First-principles data

Crystal & Symmetry & Method & Remark & E$_f$ [eV per atom] \\
\hline
Pb2H2Cl4 & P21/c & rMS-RPBEl & doubtful: it includes the strain energy of another functional's geometry & -0.40 \\
InIr$_4$Se$_8$ & F$\bar{4}$3m & r²SCAN & - & -0.41 \\
TaPtSSe3 & P3m1 & r2SCAN+D3(BJ) & - & -0.72 \\
Cu$_2$Al$_2$TeSe$_3$ & C2 & r2SCANh & - & -0.72 \\